Calculated properties

With r²SCAN+rVV10, we obtain for AlI4 (space group P-1) an occupation n_3p per Al atom of 1.7, an occupation n_5p per I atom of 5.2 and an occupied I 5p band centre relative to the VBM of -1.95 eV.
With r²SCAN, we obtain for the cesium thallium antimonide Cs4TlSb3 (space group #25) a formation energy per atom of -0.5 eV atom⁻¹.
Calculations on MgCu5 (space group R32) with r²SCAN yield an ε′(633 nm) of -15 and an imaginary part of the dielectric function at 633 nm of 9.1.
Calculations on NiAs-type AlP (space group P63/mmc) (at 600 K) with r²SCAN (remark: metallic, and in good metals electrons carry most of the heat; by r2SCAN, their part is 21 W/(m K) at 300 K; the lattice part leaves out scattering by electrons, so may be too high) yield a lattice thermal conductivity of 3.9 W/mK, an isotopically pure lattice thermal conductivity of 3.9 W/mK, a polycrystalline lattice thermal conductivity (100 nm grain size) of 3.5 W/mK, a lattice thermal diffusivity of 1.6 mm²/s, a C_V per unit volume of 2.50 MJ/(m³ K) and a heat-capacity-weighted phonon–phonon linewidth in per cent of frequency of 7.2.
Calculations on the yttrium gold silicide Y3Au4Si2 (space group #12) with r²SCAN yield a volume-normalised absorption cross-section of a small spherical particle in water over 400–700 nm of 24 μm²/μm³ and a volume-normalised absorption cross-section of a small spherical particle in water over 700–1350 nm of 4.8 μm²/μm³.
With GGA-PBEsol, we obtain for V4Mo3Ir2 (space group P-3m1) (at 8 GPa) an average volume per atom of 13 Å^3/atom.
With r²SCAN, we obtain for the Mössbauer hyperfine parameters of 119Sn in chromium tin molybdenum oxide CrSnMoO6 (space group #102) a tin isomer shift referenced to SnO2 or CaSnO3 of 0.19 mm/s, a quadrupolar splitting for Sn of -0.53 mm/s, a V_zz at the Sn nucleus of 6.34 ×10²¹ V/m² and an asymmetry parameter of the electric field gradient at Sn of 0.07.
Calculations on B substituting for C (B_C) in T2-MgAl2C2 with r²SCAN+rVV10, against HSE06's band edges yield a defect donor level below the conduction band edge of 2.23 eV, an acceptor ionization energy ΔE_A from the valence band edge of 0.63 eV, a deepest defect transition level, from the nearer of the VBM and CBM of 0.63 eV, an E_peak of the acceptor emission of 1.49 eV and a classical capture barrier of 1.49 eV.
With r²SCAN, we obtain for VPd6Tl (space group P4/mmm) a magnetization M of 0.0 μB/atom.
Calculations on ScPd8Ag2 (space group C2/m) with r²SCAN yield a CIE 1976 lightness of 82, a CIELAB a* (+ red, − green) of -1, a colour coordinate b* of 3 and a C* (CIELAB color) of 3.
Calculations on HgZnSeS (space group #160) with HSE06+SOC yield a thermopower S (undoped, a direction, 900 K) of -419 μV K⁻¹ and a thermopower S (undoped, c direction, 900 K) of -527 μV K⁻¹.
With r²SCAN, we obtain for Ba5Pt2O9(O2) (space group #15) a Pt spin moment magnitude (with SOC) of 0.00 Bohr magnetons and an O spin moment magnitude (with SOC) of 0.00 Bohr magnetons.